Task: estimate the SevenNet-l3i5 (machine-learned potential) result for CCo₂CuSc [P4/mmm, tetragonal].
Answer: volume of the unit cell 56.93 Å³ and number of atoms in the cell 5

Q: What does r2SCAN+SOC give for InPS₂Se₂ [P1, triclinic]?
A: The cell volume V is 161.9 Å³ and the number of atoms in the cell is 6.